{"formula": "nickel tin sulfide Ni5SnS2", "sg": "I4/mmm, no. 139", "xc": "r2SCAN+rVV10", "principal component of the electric field gradient at the tin site [×10²¹ V/m²]": 0.87, "quadrupole asymmetry parameter for tin": 0.00, "principal component of the electric field gradient at the sulfur site [×10²¹ V/m²]": -1.78, "quadrupole asymmetry parameter for sulfur": 0.00, "size of the S NMR quadrupolar coupling CQ [MHz]": 3.00, "highest S NQR frequency [MHz]": 1.50}
{"formula": "francium iridium germanide FrIrGe", "sg": "P4/nmm, no. 129", "xc": "r2SCAN+rVV10", "calculated energy gap including spin-orbit interaction [eV]": 0.00}
{"formula": "wolframite-type MgWO4", "sg": "P2/c", "case": "interstitial Mg, in the growth that favours it most", "xc": "r2SCAN with HSE06 band edges", "remark": "further charges may be stable", "formation energy with the Fermi level at midgap [eV]": -0.60}
{"formula": "intermetallic CoNi2Sn4", "sg": "C2/m, no. 12", "xc": "r²SCAN", "3d orbital population per Co atom (occupied states)": 8.1, "barycentre of the filled part of the Co 3d band referenced to the Fermi energy [eV]": -1.39, "3d orbital population per Ni atom (occupied states)": 8.9, "barycentre of the filled part of the Ni 3d band referenced to the Fermi energy [eV]": -1.97, "5s orbital population per Sn atom (occupied states)": 1.5, "barycentre of the filled part of the Sn 5s band referenced to the Fermi energy [eV]": -7.44}
{"formula": "intermetallic PtNi3Al4 (100) surface", "sg": "I4/mmm, no. 139", "case": "4.1 Å thick film", "xc": "r²SCAN", "DOS near EF (about ±0.2 eV) [states/eV per atom]": 0.614}
{"formula": "bismuth gallium oxide Bi7Ga2O11", "sg": "Aem2, no. 39", "xc": "r2SCAN+rVV10", "calculated VBM–CBM gap [eV]": 0.00}
{"formula": "Cu3SbS4", "sg": "Pmn21, no. 31", "case": "N(S) center, 2a position (0, 0.83, 0.11), optimal growth conditions for forming this defect", "xc": "r2SCAN with HSE06 band edges", "remark": "further charges may be stable", "formation energy at the VBM for charge state -1 [eV]": 3.66}
{"formula": "gold iridium fluoride AuIrF6", "sg": "P-1, no. 2", "xc": "r2SCAN+rVV10", "electron effective mass [m0]": 4.90}
{"formula": "Hf3S5Te", "sg": "P31m, no. 157", "xc": "LAK", "remark": "doubtful: it includes the strain energy of another functional's geometry", "enthalpy of formation [eV per atom]": -1.67}
{"formula": "intermetallic Ti6CoPd", "sg": "Pm-3, no. 200", "xc": "MACE-MPA-0 (machine-learned potential)", "remark": "without LO-TO splitting", "highest optical phonon frequency at Γ [cm^-1]": 276}
{"formula": "IrCaGe2Si", "sg": "I4mm, no. 107", "xc": "r²SCAN", "reflectivity (450 nm) [%]": 46, "reflectivity (550 nm) [%]": 54, "reflectivity (633 nm) [%]": 64, "reflectivity (650 nm) [%]": 65}
{"formula": "dysprosium aluminum chloride DyAl3Cl12", "sg": "P3112, no. 151", "xc": "r2SCAN and r2SCAN+rVV10", "remark": "signs depend on the cell's orientation", "electronic EO coefficient r41^el [pm/V]": 0.00, "electronic EO coefficient r22^el [pm/V]": 0.10}
{"formula": "chromium oxide CrO3", "sg": "Ama2, no. 40", "case": "V(Cr) center", "xc": "r2SCAN+rVV10 with HSE06 band edges", "zero-phonon line for electron capture in charge state +1 [eV]": 2.23, "Franck–Condon shift for electron capture at charge +1 [eV]": 0.68, "average vibrational quantum for electron capture by a centre of charge +1 [meV]": 67, "classical electron capture barrier for charge state +1 [eV]": 0.90, "PL peak position for radiative electron capture by the +1 charge state [eV]": 1.56, "emission FWHM at 300 K for electron capture in charge state +1 [eV]": 0.54}
{"formula": "intermetallic Ti5Ir4Al", "sg": "P4/mmm, no. 123", "xc": "LDA", "remark": "without LO-TO splitting", "highest optical phonon frequency at Γ [cm^-1]": 339}
{"formula": "Rb4SnO4", "sg": "P-1", "xc": "r²SCAN", "elastic modulus c11 [GPa]": 57.2, "elastic modulus c12 [GPa]": 22.6, "elastic modulus c13 [GPa]": 25.2, "elastic modulus c22 [GPa]": 53.6, "elastic modulus c23 [GPa]": 28.8, "elastic modulus c33 [GPa]": 46.5}
{"formula": "barium vanadium oxide BaVO3", "sg": "R-3m, no. 166", "xc": "r²SCAN", "maximum magnetic moment on an individual atom [Bohr magnetons]": 0.97, "saturation magnetization [T]": 0.18, "magnitude of the spin polarisation P at the Fermi energy [%]": 96, "energy gain of the FM state over the most stable alternative spin configuration [meV per magnetic atom]": 12}